Simulation summary

Task: estimate the DFT-PBEsol result for Ba2NiI (P21/m).
Answer: heat of formation -0.74 eV/atom

Task: estimate the r2SCAN+rVV10 result for triclinic MoSe<sub>3</sub> (P1).
Answer: heat of formation -0.54 eV/atom